Simulation summary

We ran B3LYP on EuZn2P2 [P-3m1] and found that its spin magnetic moment of Eu is 6.89 μ_B.